{"compound": "CaCu5-type LaCu5", "method": "PET-OMAD-S (machine-learned potential)", "unit cell volume (6 atoms) [Å³]": 91.63}
{"compound": "Zn2FeSi", "space_group": "Fm-3m", "method": "LDA", "remark": "not the ground state; doubtful", "unit cell volume [Å³]": 196.1, "number of formula units Z": 4}
{"compound": "UIr2Si2", "space_group": "P4/nmm", "method": "r²SCAN", "unit cell volume (10 atoms) [Å³]": 167.6, "volume per atom [Å³]": 16.76}
{"compound": "LiZrIrSn", "space_group": "F-43m", "method": "HSE06", "unit cell volume [Å³]": 266.3, "number of atoms in the cell": 16}